Simulation summary

an optimally tuned hybrid (PBE-based, with a spin-orbit correction) gives sulvanite-type TaCu₃S₄ a computed Eg^dir − Eg (optimally tuned hybrid) of 0.52 eV. an optimally tuned hybrid (PBE-based, with a spin-orbit correction) gives InSe₃ in P1, No. 1 a computed Eg^dir − Eg (optimally tuned hybrid) of 0.06 eV. an optimally tuned hybrid (PBE-based, with a spin-orbit correction) predicts that HfAg₂Ba₂Se₅ in C2/m, No. 12 has a computed Eg^dir − Eg (optimally tuned hybrid) of 0.39 eV.